Crystal  Symmetry  Case  Theory  Remark  Result
Sn11La5  Immm  -  r2SCAN  -  ρλ along the worst axis 75.1 ×10⁻¹⁶ Ω m²
Si(111)–PtGe interface  -  -  r2SCAN with HSE06 band edges  -  Schottky barrier Φ_n 0.656 eV; Schottky barrier Φ_p 0.463 eV
Ga5CuRh4  P4/mmm  -  r2SCAN  -  mean net atomic charge of Rh from Bader analysis -0.67 e; mean net atomic charge of Cu from Bader analysis -0.17 e; mean net atomic charge of Ga from Bader analysis 0.57 e
SrCa4Ag5  P4/mmm  -  PBEsol  -  volume 25.0 A^3/atom
In2Ba4Te2Se5  P4/mbm  self-trapped hole polaron  r2SCAN+rVV10  -  self-trapping energy 0.12 eV; level position above the VBM 0.49 eV; strain energy of the distorted lattice 0.37 eV; barrier height for site-to-site hopping 0.04 eV
B1 rubidium hydride  -  electron transport  r2SCAN + spin-orbit coupling  -  thermopower S with 1e+18 carriers/cm³ at 900 K -668 uV/K; thermopower S with 1e+19 carriers/cm³ at 900 K -470 uV/K; thermopower S with 1e+20 carriers/cm³ at 900 K -275 uV/K; thermopower S with 1e+21 carriers/cm³ at 900 K -108 uV/K
CdPt3  Pm-3m  -  HSE06  without LO-TO splitting  highest Γ-point phonon frequency 191 cm⁻¹
As2S5  C2/c  holes  HSE06 + spin-orbit coupling  -  thermopower S with 1e+18 carriers/cm³ at 300 K 625 uV/K; thermopower S with 1e+19 carriers/cm³ at 300 K 427 uV/K; thermopower S with 1e+20 carriers/cm³ at 300 K 232 uV/K; thermopower S with 1e+21 carriers/cm³ at 300 K 79 uV/K
Bi2Pb2Se5  P-3m1  p-type carriers  r2SCAN + spin-orbit coupling  The undoped crystal's own electrons and holes change the coefficient by 10 μV/K or more up to 10¹⁸ per cm³ at 300 K, up to 10¹⁹ at 600 K and up to 10²⁰ at 900 K, and the second set's often at heavier doping and lower temperature too. Those values hang on the gap, and on giving electrons and holes the same relaxation time. r2SCAN usually makes a gap too narrow. HSE06 gives these bands a gap of 0.30 eV  thermopower S with 1e+19 carriers/cm³ at 600 K 334 uV/K; thermopower S with 1e+20 carriers/cm³ at 600 K 255 uV/K; thermopower S with 1e+21 carriers/cm³ at 600 K 96 uV/K
Ba2Pt8Ge  Amm2  -  r2SCAN  -  ρλ along the worst axis 26.5 ×10⁻¹⁶ Ω m²
tritungsten carbide (W3C)  Pnma  on the lattice of Cr3C  HISS  -  electronic density of states near the Fermi level (within about 0.4 eV) 0.285 states/eV per atom
IrRh5V2  Amm2  -  r2SCAN  -  vanadium 3d density of states at the Fermi energy per eV per vanadium atom 0.45; rhodium 4d density of states at the Fermi energy per eV per rhodium atom 0.49; iridium 5d density of states at the Fermi energy per eV per iridium atom 0.43